1. wurtzite MgTe in P63mc: r2SCAN for the defects, against the other code's G0W0 band edges p-type doping limit above G0W0's valence-band top 0.92 eV, n-type doping limit below G0W0's conduction-band bottom -0.07 eV